DFT results

Ir$_{3}$Be$_{5}$Si (I4mm) by r²SCAN -> unit cell volume 189.5 Å³, number of atoms in the cell 18, volume per atom 10.53 Å³
Hg$_{3}$Cd$_{3}$Se$_{2}$Te$_{4}$ (Pmm2) by PBEsol -> unit cell volume (Z = 1) 388.4 Å³